Calculated properties

According to r2SCAN+rVV10, against HSE06's band edges, a Sb dopant on a S site (Sb_S) in ordered Mg0.25Cd0.75S (P-43m) has an E_C − E_D of 1.74 eV, an acceptor transition level relative to the valence band maximum of 1.58 eV and a distance of the deepest charge transition level from the closer band edge of 1.12 eV.
At the r2SCAN+rVV10, against HSE06's band edges level, interstitial H (H_i) in Al4Sb2Te3 (Imm2) shows an E_C − E_D of 0.92 eV, an acceptor transition level relative to the valence band maximum of 0.65 eV, a distance of the deepest charge transition level from the closer band edge of 0.65 eV and a H⁺ interstitial formation energy at the valence band edge of 0.73 eV.
At the r2SCAN, against HSE06's band edges level, a Nb dopant on a Te site (Nb_Te) in Bi2TeO6 (Cmce) shows an E_C − E_D of 2.19 eV, an acceptor transition level relative to the valence band maximum of 0.65 eV and a distance of the deepest charge transition level from the closer band edge of 0.65 eV.
At the r2SCAN, against HSE06's band edges level, interstitial Mg in Mg9Si5 (P63/m) shows an E_C − E_D of 0.01 eV and a distance of the deepest charge transition level from the closer band edge of 0.07 eV.
At the r2SCAN, against HSE06's band edges level, interstitial Na in weberite-type La3TaO7 (Cmcm) shows an E_C − E_D of 0.50 eV and a distance of the deepest charge transition level from the closer band edge of 0.50 eV.